DFT results

Crystal	Space group	Method	Total spin magnetic moment with spin-orbit coupling [μB per formula unit]
U6O11	Cm	r2SCAN+U	13.39
K6Hg3F14	P3	r²SCAN	1.96